Computed values

Compound & Space group & Method & Formation energy per atom [eV/atom] \\
\hline
tetragonal RbAlTe$_{2}$ & I-4m2 & r2SCAN+rVV10 & -0.90 \\